Simulation summary

[r²SCAN] Sc3As2 [Pnma]: modulus of rigidity (G) = 58.4 GPa, modulus of elasticity in tension = 144 GPa, transverse contraction ratio = 0.24, D_calc = 4.60 g/cc, inverse volume compressibility = 90.8 GPa, universal elastic anisotropy index = 0.15
[r2SCAN+U] Sr3Ti2VO9 [C2/m]: modulus of rigidity (G) = 117 GPa, modulus of elasticity in tension = 289 GPa, transverse contraction ratio = 0.24, D_calc = 5.18 g/cc, inverse volume compressibility = 182 GPa, universal elastic anisotropy index = 0.01
[r2SCAN+rVV10] C8H12N12 [P2_1/c, #14]: modulus of rigidity (G) = 6.0 GPa, modulus of elasticity in tension = 15.8 GPa, transverse contraction ratio = 0.32, D_calc = 1.51 g/cc, inverse volume compressibility = 14.2 GPa, universal elastic anisotropy index = 2.9
[r2SCAN+rVV10] C8H22Al2F2N2O8P2 [P-1, #2]: modulus of rigidity (G) = 8.9 GPa, modulus of elasticity in tension = 23.2 GPa, transverse contraction ratio = 0.31, D_calc = 1.69 g/cc, inverse volume compressibility = 18.9 GPa, universal elastic anisotropy index = 4.1
[r²SCAN] PbPdP2O7 [Pnma]: modulus of rigidity (G) = 27.0 GPa, modulus of elasticity in tension = 68.4 GPa, transverse contraction ratio = 0.27, D_calc = 5.41 g/cc, inverse volume compressibility = 46.6 GPa, universal elastic anisotropy index = 0.60
[r²SCAN] YScIn [P63/mmc]: modulus of rigidity (G) = 39.3 GPa, modulus of elasticity in tension = 97.4 GPa, transverse contraction ratio = 0.24, D_calc = 5.34 g/cc, inverse volume compressibility = 61.7 GPa, universal elastic anisotropy index = 0.19
[r²SCAN] LaZn3Al intermetallic [Cmme, #67]: modulus of rigidity (G) = 47.4 GPa, modulus of elasticity in tension = 118 GPa, transverse contraction ratio = 0.25, D_calc = 6.14 g/cc, inverse volume compressibility = 78.2 GPa, universal elastic anisotropy index = 0.59
[r²SCAN] Ca2Zn3InGa4 [P-4m2]: modulus of rigidity (G) = 38.0 GPa, modulus of elasticity in tension = 94.9 GPa, transverse contraction ratio = 0.25, D_calc = 5.63 g/cc, inverse volume compressibility = 62.8 GPa, universal elastic anisotropy index = 0.07
[r²SCAN] Li4NiCu22 intermetallic [F-43m, #216]: modulus of rigidity (G) = 47 GPa, modulus of elasticity in tension = 127 GPa
[r²SCAN] Sr3Mg7In4 [C2/m]: modulus of rigidity (G) = 22.4 GPa, modulus of elasticity in tension = 55.6 GPa, transverse contraction ratio = 0.24, D_calc = 3.80 g/cc, inverse volume compressibility = 35.3 GPa, universal elastic anisotropy index = 1.1
[r²SCAN] Cu2InAlSeS3 [P1, #1]: modulus of rigidity (G) = 30.3 GPa, modulus of elasticity in tension = 80.4 GPa, transverse contraction ratio = 0.32, D_calc = 4.49 g/cc, inverse volume compressibility = 76.3 GPa, universal elastic anisotropy index = 0.85
[r²SCAN] CaPdAuGe2 [I-4m2]: modulus of rigidity (G) = 27.0 GPa, modulus of elasticity in tension = 73.7 GPa, transverse contraction ratio = 0.37, D_calc = 8.30 g/cc, inverse volume compressibility = 90.7 GPa, universal elastic anisotropy index = 1.0
[r2SCAN+rVV10] Ag2CuAsS4 [Pc]: modulus of rigidity (G) = 17 GPa, modulus of elasticity in tension = 48 GPa
[r²SCAN] Sr3P3N7 [P2/c, #13]: modulus of rigidity (G) = 55.1 GPa, modulus of elasticity in tension = 140 GPa, transverse contraction ratio = 0.27, D_calc = 4.29 g/cc, inverse volume compressibility = 101 GPa, universal elastic anisotropy index = 1.7
[r²SCAN] Zr4C2AsS [P-6m2]: modulus of rigidity (G) = 113 GPa, modulus of elasticity in tension = 278 GPa, transverse contraction ratio = 0.23, D_calc = 6.44 g/cc, inverse volume compressibility = 171 GPa, universal elastic anisotropy index = 0.17
[r2SCAN+rVV10] olivine-type Mn2GeTe4: modulus of rigidity (G) = 20 GPa, modulus of elasticity in tension = 51 GPa
[r²SCAN] Pd2AgSn2 [P-3m1]: modulus of rigidity (G) = 31.6 GPa, modulus of elasticity in tension = 86.2 GPa, transverse contraction ratio = 0.37, D_calc = 9.42 g/cc, inverse volume compressibility = 106 GPa, universal elastic anisotropy index = 0.89
[r²SCAN] ordered FeGa0.25Al0.75 [Pmmm, #47]: modulus of rigidity (G) = 81 GPa, modulus of elasticity in tension = 204 GPa
[r²SCAN] CaPdCu4 intermetallic [P-6m2, #187]: modulus of rigidity (G) = 45 GPa, modulus of elasticity in tension = 120 GPa
[r2SCAN+rVV10] InGaSeS [P3m1]: modulus of rigidity (G) = 17.2 GPa, modulus of elasticity in tension = 43.3 GPa, transverse contraction ratio = 0.26, D_calc = 4.84 g/cc, inverse volume compressibility = 25.4 GPa, universal elastic anisotropy index = 2.9
[r2SCAN+rVV10] TiAsSe4 [C2/m]: modulus of rigidity (G) = 18.2 GPa, modulus of elasticity in tension = 46.2 GPa, transverse contraction ratio = 0.27, D_calc = 5.30 g/cc, inverse volume compressibility = 24.2 GPa, universal elastic anisotropy index = 4.2
[r2SCAN+U] iron platinum oxide Fe2Pt2O7 [Fd-3m, #227]: modulus of rigidity (G) = 110 GPa, modulus of elasticity in tension = 283 GPa, transverse contraction ratio = 0.29, D_calc = 8.90 g/cc, inverse volume compressibility = 228 GPa, universal elastic anisotropy index = 0.23
[r²SCAN] silver bismuth zirconium sulfide Ag3Bi3ZrS8 [R-3m, #166]: modulus of rigidity (G) = 19.0 GPa, modulus of elasticity in tension = 51.4 GPa, transverse contraction ratio = 0.35, D_calc = 6.18 g/cc, inverse volume compressibility = 56.9 GPa, universal elastic anisotropy index = 1.8
[r2SCAN+rVV10] C24H48N2O2 [P-1, #2]: modulus of rigidity (G) = 7.9 GPa, modulus of elasticity in tension = 19.5 GPa, transverse contraction ratio = 0.23, D_calc = 1.19 g/cc, inverse volume compressibility = 11.7 GPa, universal elastic anisotropy index = 0.87
[r2SCAN+rVV10] La8As5S3 [R-3m, #166]: modulus of rigidity (G) = 45.1 GPa, modulus of elasticity in tension = 113 GPa, transverse contraction ratio = 0.25, D_calc = 5.89 g/cc, inverse volume compressibility = 76.9 GPa, universal elastic anisotropy index = 1.1
[r2SCAN+rVV10] GaPSe4 [C2/c, #15]: modulus of rigidity (G) = 7.6 GPa, modulus of elasticity in tension = 19.5 GPa, transverse contraction ratio = 0.29, D_calc = 4.14 g/cc, inverse volume compressibility = 12.3 GPa, universal elastic anisotropy index = 7.5
[r2SCAN+rVV10] Ca3SbTe [Cmce, #64]: modulus of rigidity (G) = 25.4 GPa, modulus of elasticity in tension = 62.4 GPa, transverse contraction ratio = 0.23, D_calc = 3.88 g/cc, inverse volume compressibility = 37.3 GPa, universal elastic anisotropy index = 0.38
[r²SCAN] samarium dysprosium germanide Sm2Dy3Ge4 [P2_1/c, #14]: modulus of rigidity (G) = 37 GPa, modulus of elasticity in tension = 97 GPa
[r²SCAN] Ti2NbIn intermetallic [P4/mmm, #123]: modulus of rigidity (G) = 52.2 GPa, modulus of elasticity in tension = 135 GPa, transverse contraction ratio = 0.29, D_calc = 6.87 g/cc, inverse volume compressibility = 107 GPa, universal elastic anisotropy index = 0.62
[r2SCAN+U] Rb2Mn(HPO4)(H2PO4)F2 [P2_1, #4]: modulus of rigidity (G) = 20 GPa, modulus of elasticity in tension = 50 GPa
[r²SCAN] lanthanum cobalt rhodium phosphide La2CoRh4P3 [P-4m2, #115]: modulus of rigidity (G) = 65.0 GPa, modulus of elasticity in tension = 172 GPa, transverse contraction ratio = 0.32, D_calc = 8.25 g/cc, inverse volume compressibility = 160 GPa, universal elastic anisotropy index = 0.29
[r2SCAN+U] Mg2NiSbO6 [P2_1/m, #11]: modulus of rigidity (G) = 77.5 GPa, modulus of elasticity in tension = 201 GPa, transverse contraction ratio = 0.30, D_calc = 5.34 g/cc, inverse volume compressibility = 160 GPa, universal elastic anisotropy index = 0.47